DFT results

Task: estimate the r²SCAN+rVV10 with HSE06 band edges result for the Se_Ge defect in Ge₄Se₃S (P1̄) (site 2i at 0.24 0.62 0.62, in the growth that favours it most) (remark: further charges may be stable).
Answer: E_f(q = +2, EF = E_VBM) 2.12 eV, E_f(q = +1, EF = E_VBM) 2.22 eV, E_f(q = 0, EF = E_VBM) 2.10 eV, E_f(q = -1, EF = E_VBM) 2.79 eV and E_f(q = -2, EF = E_VBM) 3.36 eV

Q: What does r²SCAN with HSE06 band edges give for the Hᵢ defect in Sr₃Ga₄O₉ (P1̄) (in the growth that favours it most)?
A: The E_f(q = +1, EF = E_VBM) is -2.03 eV and the E_f(q = -1, EF = E_VBM) is 5.27 eV.

Q: What does r²SCAN+rVV10 with HSE06 band edges give for the Sr_Ag defect in BaYAgSe₃ (Cmcm) (in the growth that favours it most)?
A: The E_f(q = +1, EF = E_VBM) is 2.08 eV and the E_f(q = 0, EF = E_VBM) is 4.11 eV.

Task: estimate the r²SCAN with HSE06 band edges result for the N_F defect in Ba₃NF₃ (P2₁/m) (site 2e at 0.01 0.25 0.11, in equilibrium with the phases into which the crystal would decompose) (remark: further charges may be stable).
Answer: E_f(q = -1, EF = E_VBM) 2.84 eV and E_f(q = -2, EF = E_VBM) 3.83 eV

Task: estimate the r²SCAN with HSE06 band edges result for the Sb_Te defect in Sr₂MgTeO₆ (C2/m) (in the growth that favours it most) (remark: further charges may be stable).
Answer: E_f(q = +1, EF = E_VBM) 1.06 eV, E_f(q = 0, EF = E_VBM) 0.73 eV and E_f(q = -1, EF = E_VBM) 1.88 eV

Q: What does r²SCAN+rVV10 with HSE06 band edges give for the Clᵢ defect in rubidium hexachloroplatinate(IV) (Fm3̄m) (in the growth that favours it most)?
A: The E_f(q = +1, EF = E_VBM) is 0.92 eV, the E_f(q = 0, EF = E_VBM) is 2.86 eV and the E_f(q = -1, EF = E_VBM) is 4.19 eV.

Q: What does r²SCAN+rVV10 with HSE06 band edges give for the F_Se defect in Sr₆SeS₅ (C2/m) (in the growth that favours it most)?
A: The E_f(q = +1, EF = E_VBM) is -2.04 eV, the E_f(q = 0, EF = E_VBM) is 1.18 eV and the E_f(q = -1, EF = E_VBM) is 4.96 eV.

Q: What does r²SCAN+rVV10 with HSE06 band edges give for the N_P defect in indium(III) phosphide (in the growth that favours it most)?
A: The E_f(q = 0, EF = E_VBM) is 1.53 eV, the E_f(q = -1, EF = E_VBM) is 3.24 eV and the E_f(q = -2, EF = E_VBM) is 5.33 eV.

Q: What does r²SCAN+rVV10 with HSE06 band edges give for the P_Se defect in hafnium triselenide (P2₁/m) (site 2e at 0.61 0.25 0.83, in the growth that favours it most)?
A: The E_f(q = 0, EF = E_VBM) is 1.60 eV and the E_f(q = -1, EF = E_VBM) is 2.03 eV.

Q: What does r²SCAN+rVV10 with HSE06 band edges give for the V_Sb defect in GST-124 (R3m) (site 3a at 0 0 0.57, in the growth that favours it most) (remark: Its formation energy is below zero at every Fermi level, so either the crystal takes up this defect in bulk, or a competing phase that would limit it isn't listed)?
A: The E_f(q = 0, EF = E_VBM) is -0.35 eV, the E_f(q = -1, EF = E_VBM) is -0.35 eV, the E_f(q = -2, EF = E_VBM) is -0.35 eV and the E_f(q = -3, EF = E_VBM) is -0.34 eV.

Q: What does r²SCAN with HSE06 band edges give for the Sn_As defect in β-LiAsSe₂ (in the growth that favours it most)?
A: The E_f(q = 0, EF = E_VBM) is 0.78 eV and the E_f(q = -1, EF = E_VBM) is 1.48 eV.

Q: What does r²SCAN+rVV10 with HSE06 band edges give for the V_Te defect in CuGa₂AsTe₂ (I4̄m2) (in the growth that favours it most) (remark: further charges may be stable)?
A: The E_f(q = -1, EF = E_VBM) is 3.22 eV, the E_f(q = -2, EF = E_VBM) is 3.42 eV and the E_f(q = -3, EF = E_VBM) is 4.84 eV.

Q: What does r²SCAN with HSE06 band edges give for the V_S defect in Cu₂HgSiTe₂S₂ (C2) (in the growth that favours it most) (remark: further charges may be stable)?
A: The E_f(q = +2, EF = E_VBM) is 1.20 eV and the E_f(q = 0, EF = E_VBM) is 0.95 eV.

Task: estimate the r²SCAN+rVV10 with HSE06 band edges result for Se on Hg's site in Mg3HgSe4 (Pmn21) (in the growth that favours it most).
Answer: E_f(q = +2, EF = E_VBM) 0.50 eV, E_f(q = +1, EF = E_VBM) 0.87 eV, E_f(q = 0, EF = E_VBM) 1.62 eV, E_f(q = -1, EF = E_VBM) 3.63 eV and E_f(q = -2, EF = E_VBM) 5.42 eV

Task: estimate the r²SCAN with HSE06 band edges result for the Mgᵢ defect in MgCd₃O₄ (Pmmm) (in the growth that favours it most) (remark: further charges may be stable).
Answer: E_f(q = 0, EF = E_VBM) 3.45 eV

Q: What does r²SCAN with HSE06 band edges give for the Hᵢ defect in CaLu₂O₄ (Pnma) (in the growth that favours it most) (remark: further charges may be stable)?
A: The E_f(q = +1, EF = E_VBM) is -1.68 eV and the E_f(q = -1, EF = E_VBM) is 4.93 eV.

Q: What does r²SCAN with HSE06 band edges give for the V_Ru defect in arsenopyrite-type RuSbTe (in the growth that favours it most) (remark: further charges may be stable)?
A: The E_f(q = +2, EF = E_VBM) is 1.72 eV, the E_f(q = +1, EF = E_VBM) is 1.52 eV, the E_f(q = 0, EF = E_VBM) is 2.03 eV, the E_f(q = -1, EF = E_VBM) is 2.66 eV and the E_f(q = -4, EF = E_VBM) is 5.98 eV.

Q: What does r²SCAN with HSE06 band edges give for the N_O defect in CaGe₂O₅ (P1̄) (site 2i at 0.38 0.23 0.07, in the growth that favours it most)?
A: The E_f(q = +3, EF = E_VBM) is -0.01 eV, the E_f(q = +2, EF = E_VBM) is 0.59 eV, the E_f(q = 0, EF = E_VBM) is 3.13 eV and the E_f(q = -1, EF = E_VBM) is 5.14 eV.

Task: estimate the r²SCAN+rVV10 with HSE06 band edges result for the Mg_As defect in arsenic(III) selenide (P1̄) (site 2i at 0.06 0.13 0.16, in the growth that favours it most) (remark: further charges may be stable).
Answer: E_f(q = +1, EF = E_VBM) 1.21 eV and E_f(q = -1, EF = E_VBM) 2.23 eV

Task: estimate the r²SCAN with HSE06 band edges result for the P_N defect in germanium(IV) nitride (P31c) (site 6c at 0.0 0.68 0.04, in equilibrium with the phases into which the crystal would decompose) (remark: further charges may be stable).
Answer: E_f(q = +2, EF = E_VBM) 1.56 eV, E_f(q = +1, EF = E_VBM) 2.28 eV, E_f(q = 0, EF = E_VBM) 2.91 eV and E_f(q = -2, EF = E_VBM) 11.39 eV

Q: What does r²SCAN with HSE06 band edges give for S vacancy in Zn2TeS (Cm) (site 2a at 0.92 0 0.28, in the growth that favours it most) (remark: further charges may be stable)?
A: The E_f(q = +2, EF = E_VBM) is 0.14 eV, the E_f(q = 0, EF = E_VBM) is 1.86 eV, the E_f(q = -1, EF = E_VBM) is 3.44 eV, the E_f(q = -2, EF = E_VBM) is 4.82 eV and the E_f(q = -3, EF = E_VBM) is 7.61 eV.

Task: estimate the r²SCAN with HSE06 band edges result for the O_P defect in CdSiAsP (I2₁2₁2₁) (in the growth that favours it most) (remark: further charges may be stable).
Answer: E_f(q = +1, EF = E_VBM) 1.10 eV, E_f(q = 0, EF = E_VBM) 2.54 eV and E_f(q = -1, EF = E_VBM) 3.81 eV

Task: estimate the r²SCAN+rVV10 with HSE06 band edges result for the Sᵢ defect in chalcostibite copper antimony disulphide (Pnma) (in the growth that favours it most).
Answer: E_f(q = +2, EF = E_VBM) 2.40 eV, E_f(q = +1, EF = E_VBM) 2.23 eV, E_f(q = 0, EF = E_VBM) 2.19 eV and E_f(q = -2, EF = E_VBM) 4.25 eV

Q: What does r²SCAN with HSE06 band edges give for the Hᵢ defect in Mg₂SnGeP₄ (I4̄) (in the growth that favours it most)?
A: The E_f(q = +1, EF = E_VBM) is 0.38 eV, the E_f(q = 0, EF = E_VBM) is 2.18 eV and the E_f(q = -1, EF = E_VBM) is 3.25 eV.